Calculated properties

Q: What does rev-vdW-DF2 give for TiSnS3Se (P3m1)?
A: The DOS within ~0.4 eV of E<sub>F</sub> is 0.470 states/eV per atom.

Experiment gives Mn3AlC (Pm-3m) an ordered moment of 1.25 μB (perovskite type, for Mn).
Q: What does DFT-r2SCAN give for Mn<sub>3</sub>AlC (manganese aluminum carbide) (Pm-3m, No. 221)?
A: The DOS within ~0.4 eV of E<sub>F</sub> is 0.526 states/eV per atom, the electron spin polarization in an energy window around E<sub>F</sub> is -36.72 % and the highest spin moment of any atom is 3.244 Bohr magnetons.